First-principles data

| Formula | Symmetry | Method | Result |
|---|---|---|---|
| FeOF | Cmmm | r2SCAN+U | theoretical direct gap Eg^dir 1.00 eV |
| CsFeGe2O6 | P1 | r2SCAN+U | theoretical direct gap Eg^dir 3.29 eV |
| CrTi2O5 | Cmmm | r2SCAN+U | theoretical direct gap Eg^dir 1.81 eV |
| Ni2PdCl6 | P-3m1 | DFT-HSE06 | theoretical direct gap Eg^dir 3.39 eV; density 3.34 g/cm^3 |
| Cs2NaScH6 | Fm-3m | DFT-HSE06 | theoretical direct gap Eg^dir 4.18 eV |
| CsNa2Bi | Pmmn | DFT-HSE06 | theoretical direct gap Eg^dir 0.49 eV |
| NaCoH4 | Cmcm | DFT-PBE | theoretical direct gap Eg^dir 0.15 eV |
| Mg2SnSe4 | I-4 | DFT-HSE06 | theoretical direct gap Eg^dir 2.34 eV |